Calculated properties

eta2-AlCu was studied in DFT-PBE, where its volume of the conventional unit cell equals 282.2 Å³ and its number of atoms in the cell equals 20.
Within DFT (r2SCAN), anti-K2NiF4-type Bi2Ca4O is found to have a volume of the conventional unit cell of 370.3 Å³ and a number of atoms in the cell of 14.